First-principles data

Task: estimate the PET-OMAD-S (machine-learned potential) result for NiCoGeSi [Pmc21, #26].
Answer: unit cell volume 98.08 Å³, number of atoms in the cell 8 and volume per atom 12.26 Å³

Task: estimate the PBEsol result for SnZnAg6 [Pmm2, #25].
Answer: conventional cell volume (8 atoms) 136.5 Å³

Q: What does rVV10 give for NbSn2S4Se2 [C2/m]?
A: The cell volume V (18 atoms) is 433.2 Å³.

Task: estimate the r2SCAN+D3(BJ) result for Sb3AsSe3 [R-3m, #166].
Answer: conventional cell volume (hexagonal axes, Z = 6) 1128 Å³

Task: estimate the vdW-DF result for AgAu [R-3m, #166].
Answer: cell volume (hexagonal axes) 116.5 Å³, number of atoms in the cell 6 and volume per atom 19.41 Å³

Q: What does r2SCAN+D3(BJ) give for AlBr2I [P-1, #2]?
A: The cell volume V is 301.5 Å³, the number of formula units Z is 2 and the volume per atom is 37.68 Å³.

Task: estimate the mBEEF result for scheelite strontium tungstate.
Answer: unit-cell volume (24 atoms) 365.5 Å³

Task: estimate the WC result for Ag8ScZr [P4/m, #83].
Answer: unit cell volume (10 atoms) 173.8 Å³